First-principles data

Task: estimate the r²SCAN result for monoclinic aluminum niobate (at a temperature of 600 K).
Answer: heat-carrier mean free path (median) 23 nm, median speed of heat-carrying phonons 3.7 km s⁻¹ and median lifetime of heat-carrying phonons 5.1 ps

Task: estimate the r²SCAN result for FeAl₃Si₂ [Pbcn] (at a temperature of 300 K).
Answer: heat-carrier mean free path (median) 39 nm, median speed of heat-carrying phonons 4.4 km s⁻¹ and median lifetime of heat-carrying phonons 7.5 ps

Q: What does r²SCAN give for AgZnCr4Se8 [F-43m] (at 300 K)?
A: The heat-carrier mean free path (median) is 130 nm, the median speed of heat-carrying phonons is 2.0 km s⁻¹ and the median lifetime of heat-carrying phonons is 40 ps.

Task: estimate the r2SCAN+U result for CaMnF₆ [R3̄] (at a temperature of 300 K).
Answer: heat-carrier mean free path (median) 8.4 nm, median speed of heat-carrying phonons 2.4 km s⁻¹ and median lifetime of heat-carrying phonons 3.0 ps

Task: estimate the r²SCAN result for magnesium tetraborate [Cmcm] (at a temperature of 300 K).
Answer: heat-carrier mean free path (median) 110 nm, median speed of heat-carrying phonons 6.0 km s⁻¹ and median lifetime of heat-carrying phonons 17 ps

Q: What does r²SCAN give for CaLaAlO₄ [I4mm] (at a temperature of 300 K)?
A: The heat-carrier mean free path (median) is 24 nm, the median speed of heat-carrying phonons is 3.9 km s⁻¹ and the median lifetime of heat-carrying phonons is 6.5 ps.

Q: What does r2SCAN+rVV10 give for AlSiSe [R3̄m] (at a temperature of 300 K)?
A: The heat-carrier mean free path (median) is 110 nm, the median speed of heat-carrying phonons is 3.0 km s⁻¹ and the median lifetime of heat-carrying phonons is 37 ps.

Q: What does r²SCAN give for CuNb₃O₈ [P2₁/c] (at a temperature of 300 K)?
A: The heat-carrier mean free path (median) is 15 nm, the median speed of heat-carrying phonons is 2.7 km s⁻¹ and the median lifetime of heat-carrying phonons is 5.4 ps.

Task: estimate the r2SCAN+rVV10 result for BaGdAgS₃ [Cmcm] (at a temperature of 300 K).
Answer: heat-carrier mean free path (median) 20 nm, median speed of heat-carrying phonons 1.9 km s⁻¹ and median lifetime of heat-carrying phonons 11 ps

Task: estimate the r²SCAN result for Ca2NiN2 [I4/mmm] (at 300 K).
Answer: heat-carrier mean free path (median) 33 nm, median speed of heat-carrying phonons 3.3 km s⁻¹ and median lifetime of heat-carrying phonons 9.4 ps

Task: estimate the r²SCAN result for AlCrRhO₆ [P4₂nm] (at a temperature of 300 K).
Answer: heat-carrier mean free path (median) 68 nm, median speed of heat-carrying phonons 4.5 km s⁻¹ and median lifetime of heat-carrying phonons 12 ps

Q: What does r²SCAN give for Ca₄P₆N₁₂S [I4̄3m] (at a temperature of 300 K)?
A: The heat-carrier mean free path (median) is 7.2 nm, the median speed of heat-carrying phonons is 3.1 km s⁻¹ and the median lifetime of heat-carrying phonons is 2.8 ps.

Task: estimate the r²SCAN result for LaY7O12 [I212121] (at 600 K).
Answer: heat-carrier mean free path (median) 56 nm, median speed of heat-carrying phonons 3.2 km s⁻¹ and median lifetime of heat-carrying phonons 14 ps

Task: estimate the r2SCAN+rVV10 result for Cd₃TeS₂ [Fdd2] (at a temperature of 300 K).
Answer: heat-carrier mean free path (median) 100 nm, median speed of heat-carrying phonons 1.7 km s⁻¹ and median lifetime of heat-carrying phonons 53 ps

Q: What does r²SCAN give for RhTaO4 [I41md] (at 600 K)?
A: The heat-carrier mean free path (median) is 34 nm, the median speed of heat-carrying phonons is 2.9 km s⁻¹ and the median lifetime of heat-carrying phonons is 8.7 ps.

Q: What does r²SCAN give for SrLa2Ta2N6 [I4/mmm] (at 300 K)?
A: The heat-carrier mean free path (median) is 14 nm, the median speed of heat-carrying phonons is 2.8 km s⁻¹ and the median lifetime of heat-carrying phonons is 6.7 ps.

Q: What does r²SCAN give for monocalcium aluminate [P6₃] (at a temperature of 600 K)?
A: The heat-carrier mean free path (median) is 6.6 nm, the median speed of heat-carrying phonons is 3.0 km s⁻¹ and the median lifetime of heat-carrying phonons is 1.7 ps.

Q: What does r²SCAN give for TaPtGa [F-43m] (at 300 K)?
A: The heat-carrier mean free path (median) is 74 nm, the median speed of heat-carrying phonons is 2.2 km s⁻¹ and the median lifetime of heat-carrying phonons is 29 ps.

Task: estimate the r²SCAN result for BaMgAsF [P4/nmm] (at 600 K).
Answer: heat-carrier mean free path (median) 8.9 nm, median speed of heat-carrying phonons 2.0 km s⁻¹ and median lifetime of heat-carrying phonons 5.2 ps

Q: What does r2SCAN+rVV10 give for MnSnTe₂ [R3̄m] (at a temperature of 300 K)?
A: The heat-carrier mean free path (median) is 6.9 nm, the median speed of heat-carrying phonons is 1.6 km s⁻¹ and the median lifetime of heat-carrying phonons is 4.0 ps.

Task: estimate the r²SCAN result for KNaEuNbO5 [P4/nmm] (at 300 K).
Answer: heat-carrier mean free path (median) 33 nm, median speed of heat-carrying phonons 2.5 km s⁻¹ and median lifetime of heat-carrying phonons 11 ps

Task: estimate the r2SCAN+U result for ZnFeRhO₄ [Imma] (at a temperature of 600 K).
Answer: heat-carrier mean free path (median) 66 nm, median speed of heat-carrying phonons 3.1 km s⁻¹ and median lifetime of heat-carrying phonons 19 ps

Q: What does r²SCAN give for silver(III) oxide [Fdd2] (at a temperature of 600 K)?
A: The heat-carrier mean free path (median) is 36 nm, the median speed of heat-carrying phonons is 2.5 km s⁻¹ and the median lifetime of heat-carrying phonons is 14 ps.

Q: What does r²SCAN give for LaAuO3 [P21/m] (at 600 K)?
A: The heat-carrier mean free path (median) is 25 nm, the median speed of heat-carrying phonons is 2.1 km s⁻¹ and the median lifetime of heat-carrying phonons is 11 ps.